Calculated properties

Co0.68Fe0.18B0.09Sc0.05 metallic glass was studied in r2SCAN (remark: a learned potential made the glass), where its density equals 7.95 g/cm³. La2PdAg2 in Amm2, no. 38 was studied in r2SCAN, where its elastic constant (C11) equals 80.1 GPa, its elastic constant (C12) equals 55.6 GPa, its elastic constant (C13) equals 39.4 GPa, its elastic constant (C22) equals 86.9 GPa, its elastic constant (C23) equals 58.1 GPa and its elastic constant (C33) equals 98.3 GPa. RbYSiO4 in P212121 (temperature: 300) was studied in Boltzmann equation in PET-MAD, on a structure that the potential relaxed and DFT didn't, where its mean lattice thermal conductivity at 300 K by the Boltzmann equation in a learned potential equals 1.57 W/(m K), its lattice thermal conductivity in its best direction at 300 K by the Boltzmann equation in a learned potential equals 1.81 W/(m K), its lattice thermal conductivity in its worst direction at 300 K by the Boltzmann equation in a learned potential equals 1.26 W/(m K), its ratio of the best direction's lattice thermal conductivity to the worst's at 300 K by the Boltzmann equation in a learned potential equals 1.44, its mean lattice thermal conductivity with one isotope of each element at 300 K by the Boltzmann equation in a learned potential equals 1.57 W/(m K) and its mean width of the phonons, as a share of their frequency, at 300 K by the Boltzmann equation in a learned potential equals 2.90 %. Within r2SCAN, Na2HgPb in F-43m, no. 216 is found to have a mean Bader charge (Na) of 0.79 e, a mean Bader charge (Hg) of -0.85 e and a mean Bader charge (Pb) of -0.73 e. Ti2CrNiIr2Al2 in P-4m2, no. 115 was studied in r2SCAN, where its volume equals 13.7 Å³ per atom. TbZn3 in Pnma, no. 62 was studied in r2SCAN, where its reflectance (450 nm) equals 54 %, its reflectance (550 nm) equals 54 %, its reflectance (633 nm) equals 56 % and its reflectance (650 nm) equals 56 %. Within r2SCAN, YAu5 in F-43m, no. 216 is found to have a mean Bader charge (Y) of 1.90 e and a mean Bader charge (Au) of -0.38 e. BaCuAg in Amm2, no. 38 was studied in r2SCAN, where its density equals 6.261 g/cm³, its mean distance to the nearest neighbour equals 2.926 Å, its mean distance from Ag to its 3 nearest neighbours equals 2.654 Å and its mean distance from Cu to its 3 nearest neighbours equals 2.654 Å.